TaSi3Ge4 [P-43m, cubic] | LDA | unit cell volume 176.3 Å³ | number of formula units Z 1 | volume per atom 22.04 Å³
Cu5Au intermetallic [P2/m, monoclinic] | r2SCAN | volume of the conventional unit cell 75.08 Å³ | number of formula units Z 1
Li2B2Se3S [C2, monoclinic] | r2SCAN | unit cell volume (16 atoms) 271.6 Å³
pyrite-type PtAs2 | r2SCAN | unit cell volume 217.0 Å³ | number of formula units Z 4 | volume per atom 18.08 Å³